{"compound": "Rb3BaMg2F9", "space_group": "P-3m1", "method": "HSE", "calculated VBM–CBM gap [eV]": 8.2}
{"compound": "Bi2MnTiO6", "space_group": "R3", "method": "HSE", "calculated VBM–CBM gap [eV]": 3.2}
{"compound": "BaInP", "space_group": "P4/nmm", "system": "(110) surface, 9.6 Å film", "method": "r2SCAN+SOC", "calculated VBM–CBM gap [eV]": 0.0}
{"compound": "TaCl4", "space_group": "C2/m", "method": "PBE0", "calculated VBM–CBM gap [eV]": 3.0}